| Crystal | Space group | System | Functional | E<sub>vac</sub> − E<sub>F</sub> [eV] |
|---|---|---|---|---|
| (301) Fe<sub>2</sub>MnB surface | Pnma | - | GGA-PBEsol | 4.54 |
| (0001) HfB surface | R-3m | - | r²SCAN | 4.88 |
| (10-14) Th<sub>2</sub>CN surface | R-3m | - | r²SCAN+rVV10 | 1.91 |
| Co2ZnSi | Fm-3m | (210) surface, no spin | GGA-PBEsol | 4.47 |